Simulation summary

Cu2RhGa (F-43m, cubic)
functional: r2SCAN meta-GGA
CIELAB lightness: 80
CIE 1976 a* coordinate: 2
CIELAB b*: 8
chroma C*: 8

hexagonal gadolinium disilicide
functional: r2SCAN meta-GGA
CIELAB lightness: 84
CIE 1976 a* coordinate: 1
CIELAB b*: 3
chroma C*: 3

MoRh6Zn (P4/mmm, tetragonal)
functional: r2SCAN meta-GGA
CIELAB lightness: 89
CIE 1976 a* coordinate: -2
CIELAB b*: 1
chroma C*: 2

Hf3Zr3In2 (Pmmm)
functional: r2SCAN meta-GGA
CIELAB lightness: 80
CIE 1976 a* coordinate: 4
CIELAB b*: 3
chroma C*: 4

Cu2Au4AlSb (R-3m)
functional: r2SCAN meta-GGA
CIELAB lightness: 87
CIE 1976 a* coordinate: 1
CIELAB b*: 7
chroma C*: 7

Fe2RhAu (P4/mmm)
functional: r2SCAN meta-GGA
CIELAB lightness: 83
CIE 1976 a* coordinate: 3
CIELAB b*: 5
chroma C*: 6

MnNi2Zn2 (C2/m, monoclinic)
functional: r2SCAN meta-GGA
CIELAB lightness: 78
CIE 1976 a* coordinate: 0.00
CIELAB b*: 1
chroma C*: 1

Mg2Ru5GaP2 (P4/mbm, tetragonal)
functional: r2SCAN meta-GGA
CIELAB lightness: 73
CIE 1976 a* coordinate: -5
CIELAB b*: 6
chroma C*: 8

SrPd3Si2 (P6/mmm)
functional: r2SCAN meta-GGA
CIELAB lightness: 76
CIE 1976 a* coordinate: 0.00
CIELAB b*: 7
chroma C*: 7

Ba2MgAu3Zn4 (P-4m2, tetragonal)
functional: r2SCAN meta-GGA
CIELAB lightness: 84
CIE 1976 a* coordinate: 3
CIELAB b*: 8
chroma C*: 8

Sr2GaSi3 (Pmm2, orthorhombic)
functional: r2SCAN meta-GGA
CIELAB lightness: 60
CIE 1976 a* coordinate: 2
CIELAB b*: -12
chroma C*: 12

Heusler Cu2TiIn
functional: r2SCAN meta-GGA
CIELAB lightness: 66
CIE 1976 a* coordinate: 6
CIELAB b*: -1
chroma C*: 6

ZrAlSi (Cmcm, orthorhombic)
functional: r2SCAN meta-GGA
CIELAB lightness: 78
CIE 1976 a* coordinate: 0.00
CIELAB b*: 2
chroma C*: 2

YPt6Ga (P4/mmm, tetragonal)
functional: r2SCAN meta-GGA
CIELAB lightness: 80
CIE 1976 a* coordinate: 2
CIELAB b*: -3
chroma C*: 4

YMgGa2 (P4/mmm, tetragonal)
functional: r2SCAN meta-GGA
CIELAB lightness: 86
CIE 1976 a* coordinate: -1
CIELAB b*: 1
chroma C*: 2

Ni2CoGe (P4/mmm, tetragonal)
functional: r2SCAN meta-GGA
CIELAB lightness: 84
CIE 1976 a* coordinate: 0.00
CIELAB b*: 4
chroma C*: 4

W2Rh3Ir3 (Pm)
functional: r2SCAN meta-GGA
CIELAB lightness: 82
CIE 1976 a* coordinate: -1
CIELAB b*: -2
chroma C*: 2

ZrZnGe2 (P4/nmm)
functional: r2SCAN meta-GGA
CIELAB lightness: 78
CIE 1976 a* coordinate: 2
CIELAB b*: 3
chroma C*: 3

CrRh (Cmmm, orthorhombic)
functional: r2SCAN meta-GGA
CIELAB lightness: 82
CIE 1976 a* coordinate: -1
CIELAB b*: 1
chroma C*: 1

Pd9Au2Zn (P4/mmm)
functional: r2SCAN meta-GGA
CIELAB lightness: 84
CIE 1976 a* coordinate: 1
CIELAB b*: 4
chroma C*: 4

RhTi6N4 (Cmcm, orthorhombic)
functional: r2SCAN meta-GGA
CIELAB lightness: 78
CIE 1976 a* coordinate: 1
CIELAB b*: 6
chroma C*: 6

La3Pd2Zn4 (C2/m, monoclinic)
functional: r2SCAN meta-GGA
CIELAB lightness: 82
CIE 1976 a* coordinate: 3
CIELAB b*: 16
chroma C*: 17

Pt5TlSi (P4/mmm, tetragonal)
functional: r2SCAN meta-GGA
CIELAB lightness: 82
CIE 1976 a* coordinate: -1
chroma C*: 1

V4AuGeN2 (P-6m2)
functional: r2SCAN meta-GGA
CIELAB lightness: 81
CIE 1976 a* coordinate: 0.00
CIELAB b*: 8
chroma C*: 8